r2SCAN meta-GGA gives Ag5InF8 (C2/m) (remark: has imaginary modes; without LO-TO splitting) a top zone-centre optical mode of 463 1/cm.
r2SCAN meta-GGA gives Bi2 Ge1 O5 (Cm) a Ge–O nearest-neighbor distance of 1.74 Å and a Bi–O nearest-neighbor distance of 2.15 Å.
r²SCAN+U gives Ge1 O7 Ti3 (P21/m) a Ti–O nearest-neighbor distance of 1.76 Å and a Ge–O nearest-neighbor distance of 1.85 Å.
r²SCAN with HSE06 band edges predicts that the Cu_i defect in Cu2 O7 Sr4 (P21/c) (remark: further charges may be stable) has a zero-phonon energy for electron capture at a centre of charge +3 of 1.78 eV, a relaxation energy for electron capture in charge state +3 of 0.59 eV, a mean energy of the phonons coupled to electron capture by a center of charge +3 of 28 meV, a lower bound on the Huang–Rhys factor S for electron capture in charge state +3 of 21.1, a classical ΔEb for nonradiative electron capture at charge +3 of 0.59 eV and a PL peak position for radiative electron capture by the +3 charge state of 1.19 eV.
r²SCAN+U predicts that Ag1 Mn3 O8 (C2/m) has a C11 of 97.2 GPa, a C12 of 56.8 GPa, a C13 of 30.9 GPa, a C22 of 202 GPa, a C23 of 62.2 GPa and a C33 of 92.5 GPa.
HSE06 hybrid DFT gives Hg1 Pb1 Se2 (Pmc21) a calculated bandgap of 1.60 eV.
r2SCAN meta-GGA gives Fe1 Mo3 Ta6 (P21/m) a Ta–Fe nearest-neighbor distance of 2.70 Å, a Ta–Mo nearest-neighbor distance of 2.71 Å and a shortest Ta–Ta bond length of 2.78 Å.
r²SCAN + spin-orbit coupling gives electrons in Ca1 P2 Zn2 (P-3m1) (remark: The undoped crystal's own electrons and holes change the coefficient by 10 μV/K or more up to 10¹⁸ per cm³ at 900 K, and the second set's often at heavier doping and lower temperature too. Those values hang on the gap, and on giving electrons and holes the same relaxation time. r2SCAN usually makes a gap too narrow. HSE06 gives these bands a gap of 1.51 eV) a peak τ-scaled power factor σS²/τ at 300 K of 17 ×10¹⁰ W/(m K² s), a peak τ-scaled power factor σS²/τ at 600 K of 50 ×10¹⁰ W/(m K² s) and a peak τ-scaled power factor σS²/τ at 900 K of 90 ×10¹⁰ W/(m K² s).
r2SCAN meta-GGA predicts that Ag3 Al2 Mg3 (Immm) has a plasma energy of 7.11 eV, a vF,rms of 11.1 ×10⁵ m/s, a figure of merit ρ0λ of 11.3 ×10⁻¹⁶ Ω m², an ωp,min of 6.75 eV, a maximum plasma frequency of 7.66 eV and a product of bulk resistivity and mean free path (ρ0λ) along the optimal axis of 9.98 ×10⁻¹⁶ Ω m².
r²SCAN+U predicts that Al1 F6 Pu1 (Fm-3m) has an energy above the ground-state hull of 94 meV atom⁻¹ and a density of 4.63 g/cm^3.
r²SCAN+rVV10 gives Br6 Cu1 Rb2 Sc1 (Fm-3m) a ΔEf of -1.65 eV/atom.
r2SCAN meta-GGA gives LaAg2Ga2 (P4/nmm) a CIELAB lightness of 80, a color coordinate a* of -1, a yellowness (b*) of 10 and a chroma C* of 10.
MGGAC gives Bi1 Pd12 Zn3 (P4/mmm) a mean density of states in a window of roughly ±0.4 eV centred on EF of 0.711 states/eV per atom.
r2SCAN meta-GGA gives Ag1 Al3 Mg4 (P4/mmm) a lattice parameter a of 2.983 Å, a c-axis length of 16.81 Å, a density of 3.175 g/cm^3 and a mean nearest-neighbor separation of 2.959 Å.
DFT (PBEsol) predicts that Gd1 Na1 Se2 (R-3m) ((0001) biaxial strain, ε = -1.6%) has a lowest zone-centre optic mode frequency (negative when imaginary) of 111.0 1/cm.
r²SCAN+U predicts that Cr1 Na3 O8 Sc3 (R-3m) has a net magnetic moment μ of 0.00 Bohr magnetons per atom.